DFT (r2SCAN) gives tetragonal N₅ScZr₄ [I4/m, tetragonal] an elastic constant (C11) of 510 GPa, an elastic constant (C12) of 140 GPa, an elastic constant (C13) of 116 GPa, an elastic constant (C33) of 529 GPa, an elastic constant (C44) of 144 GPa and an elastic constant (C66) of 167 GPa.
DD-RSH-CAM gives Al replacing Be (AlBe) in stannite BeCu₂S₄Sn (remark: further charges may be stable) a transition level above valence band (+1/0) of 1.51 eV and a transition level below conduction band (+1/0) of 0.03 eV.